{"formula": "orthorhombic Nb3MoRu2", "sg": "Cmmm, no. 65", "xc": "AM05", "remark": "doubtful: it includes the strain energy of another functional's geometry", "E_f [eV/atom]": -0.2}